Simulation summary

At the r²SCAN+U level, Mg14ZnNiO16 (Pmmm) shows a B/G of 1.32, a speed of sound (longitudinal) of 9.24 km s⁻¹, a shear-wave speed cs of 5.67 km s⁻¹, a mean acoustic wave velocity of 6.26 km s⁻¹, a Debye temperature (ΘD) of 885 K and a theoretical minimum κL of 2.6 W/m·K.
According to DFT (r2SCAN), TiNb3Fe8 (R3m) (remark: metallic, and in good metals electrons carry most of the heat) has a B/G of 1.75, a speed of sound (longitudinal) of 6.05 km s⁻¹, a shear-wave speed cs of 3.45 km s⁻¹, a mean acoustic wave velocity of 3.83 km s⁻¹, a Debye temperature (ΘD) of 478 K and a theoretical minimum κL of 1.3 W/m·K.
According to DFT (r2SCAN), Zn3Ru2Ca (No. 191) (remark: metallic, and in good metals electrons carry most of the heat) has a B/G of 2.13, a speed of sound (longitudinal) of 5.15 km s⁻¹, a shear-wave speed cs of 2.77 km s⁻¹, a mean acoustic wave velocity of 3.09 km s⁻¹, a Debye temperature (ΘD) of 361 K and a theoretical minimum κL of 0.92 W/m·K.
At the r²SCAN+rVV10 level, C6H8CdN10S2 (No. 14) shows a B/G of 2.25, a speed of sound (longitudinal) of 3.71 km s⁻¹, a shear-wave speed cs of 1.96 km s⁻¹, a mean acoustic wave velocity of 2.19 km s⁻¹, a Debye temperature (ΘD) of 290 K and a theoretical minimum κL of 0.84 W/m·K.
According to r²SCAN+U, MnAsO4·H2O (C2/c) has a B/G of 1.84, a speed of sound (longitudinal) of 5.44 km s⁻¹, a shear-wave speed cs of 3.05 km s⁻¹, a mean acoustic wave velocity of 3.40 km s⁻¹, a Debye temperature (ΘD) of 459 K and a theoretical minimum κL of 1.3 W/m·K.
According to DFT (r2SCAN), Al9Fe3La (No. 12) (remark: metallic, and in good metals electrons carry most of the heat) has a B/G of 1.34, a speed of sound (longitudinal) of 6.83 km s⁻¹, a shear-wave speed cs of 4.18 km s⁻¹, a mean acoustic wave velocity of 4.61 km s⁻¹, a Debye temperature (ΘD) of 549 K and a theoretical minimum κL of 1.4 W/m·K.
At the DFT (r2SCAN) level, Mo3K2O10 (No. 15) shows a B/G of 2.44, a speed of sound (longitudinal) of 3.27 km s⁻¹, a shear-wave speed cs of 1.69 km s⁻¹, a mean acoustic wave velocity of 1.89 km s⁻¹, a Debye temperature (ΘD) of 222 K and a theoretical minimum κL of 0.58 W/m·K.
According to DFT (r2SCAN), Co5TiSc2B2 (No. 127) (remark: metallic, and in good metals electrons carry most of the heat) has a B/G of 1.45, a speed of sound (longitudinal) of 7.19 km s⁻¹, a shear-wave speed cs of 4.31 km s⁻¹, a mean acoustic wave velocity of 4.77 km s⁻¹, a Debye temperature (ΘD) of 631 K and a theoretical minimum κL of 1.7 W/m·K.
According to r²SCAN+U, VIn2MgF6 (No. 225) has a B/G of 2.60, a speed of sound (longitudinal) of 4.91 km s⁻¹, a shear-wave speed cs of 2.48 km s⁻¹, a mean acoustic wave velocity of 2.78 km s⁻¹, a Debye temperature (ΘD) of 343 K and a theoretical minimum κL of 0.94 W/m·K.
At the DFT (r2SCAN) level, Al2GaPd2NiHf3 (No. 38) (remark: metallic, and in good metals electrons carry most of the heat) shows a B/G of 2.05, a speed of sound (longitudinal) of 5.01 km s⁻¹, a shear-wave speed cs of 2.72 km s⁻¹, a mean acoustic wave velocity of 3.04 km s⁻¹, a Debye temperature (ΘD) of 355 K and a theoretical minimum κL of 0.89 W/m·K.
At the DFT (r2SCAN) level, NaIO3 (No. 62) shows a B/G of 1.62, a speed of sound (longitudinal) of 3.74 km s⁻¹, a shear-wave speed cs of 2.18 km s⁻¹, a mean acoustic wave velocity of 2.42 km s⁻¹, a Debye temperature (ΘD) of 293 K and a theoretical minimum κL of 0.75 W/m·K.
At the DFT (r2SCAN) level, TcMg2NaN4 (No. 31) shows a B/G of 2.19, a speed of sound (longitudinal) of 6.78 km s⁻¹, a shear-wave speed cs of 3.61 km s⁻¹, a mean acoustic wave velocity of 4.03 km s⁻¹, a Debye temperature (ΘD) of 504 K and a theoretical minimum κL of 1.4 W/m·K.
According to DFT (r2SCAN), Zn6ZrY2 (No. 191) (remark: metallic, and in good metals electrons carry most of the heat) has a B/G of 1.53, a speed of sound (longitudinal) of 4.96 km s⁻¹, a shear-wave speed cs of 2.93 km s⁻¹, a mean acoustic wave velocity of 3.25 km s⁻¹, a Debye temperature (ΘD) of 363 K and a theoretical minimum κL of 0.85 W/m·K.
At the r²SCAN+U+rVV10 level, Mn2MgBr6 (No. 12) shows a B/G of 1.83, a speed of sound (longitudinal) of 2.98 km s⁻¹, a shear-wave speed cs of 1.68 km s⁻¹, a mean acoustic wave velocity of 1.87 km s⁻¹, a Debye temperature (ΘD) of 186 K and a theoretical minimum κL of 0.39 W/m·K.
At the r²SCAN+U+rVV10 level, NaBiMnCl6 (P-31c) shows a B/G of 2.32, a speed of sound (longitudinal) of 3.38 km s⁻¹, a shear-wave speed cs of 1.77 km s⁻¹, a mean acoustic wave velocity of 1.98 km s⁻¹, a Debye temperature (ΘD) of 199 K and a theoretical minimum κL of 0.44 W/m·K.
At the DFT (r2SCAN) level, Ga2Sr6N (No. 14) (remark: metallic, and in good metals electrons carry most of the heat) shows a B/G of 1.48, a speed of sound (longitudinal) of 3.30 km s⁻¹, a shear-wave speed cs of 1.96 km s⁻¹, a mean acoustic wave velocity of 2.17 km s⁻¹, a Debye temperature (ΘD) of 200 K and a theoretical minimum κL of 0.38 W/m·K.